First-principles data

Task: estimate the PBEsol result for AuIn$_2$Sn$_2$ [Fmm2].
Answer: cell volume 478.5 Å³ and number of formula units Z 4

Q: What does PBEsol give for NaGaSn [P6$_3$/mmc]?
A: The cell volume is 162.6 Å³ and the number of atoms in the cell is 6.

Q: What does PET-OMAD-S (machine-learned potential) give for stannite-type Cu$_2$CdSiTe$_4$?
A: The cell volume is 439.4 Å³ and the number of formula units Z is 2.

Task: estimate the r2SCAN result for YCd$_2$Ga$_2$ [I4/mmm].
Answer: cell volume 216.8 Å³ and number of formula units Z 2

Task: estimate the HSE12s result for TiCu$_3$ [Fm$\bar{3}$m].
Answer: cell volume 208.0 Å³ and number of atoms in the cell 16

Task: estimate the r2SCAN+D3(BJ) result for ZrTaSi [I4/mmm].
Answer: cell volume (Z = 4) 214.4 Å³

Task: estimate the r2SCAN result for CaRuIn$_4$ [Cmcm].
Answer: cell volume (24 atoms) 561.6 Å³ and volume per atom 23.40 Å³

Q: What does r2SCAN+rVV10 give for TlIn$_2$Br$_3$ [P2$_1$/m]?
A: The cell volume is 381.7 Å³ and the number of formula units Z is 2.